Simulation summary

Formula  Symmetry  Theory  Remark  Result
Pm$\bar{3}$n Nb$_3$Sn(100) on top of I$\bar{4}$3d Sc$_4$C$_3$(100)  -  r2SCAN+rVV10 with HSE06 band edges  this method failed a lab check: a barrier's change between two metals on one substrate  electron Schottky barrier 0.434 eV; hole Schottky barrier 0.535 eV
Fe$_3$Co$_5$  R$\bar{3}$m  DFT (r2SCAN)  -  CIELAB lightness L* 77; color coordinate a* 3; CIELAB yellow-blue coordinate b* 1; metric chroma C*$_{ab}$ 3